| Formula | Symmetry | Method | Result |
|---|---|---|---|
| BiMgK | P4/nmm, #129 | r2SCAN+rVV10 | average volume per atom 33.0 Å3/atom |
| ULiO₃ | R3̄c, #167 | SevenNet-l3i5 (machine-learned potential) | average volume per atom 13.2 Å3/atom |
| HgCd₂Mg₂Te₅ | Imm2, #44 | PBEsol | lowest optical phonon frequency at Γ (imaginary shown as negative) 22.55 cm⁻¹ |
| Y₂Ce₂CI₅ | C2/m, #12 | r2SCAN+rVV10 | magnetic moment 0.00 μB per atom |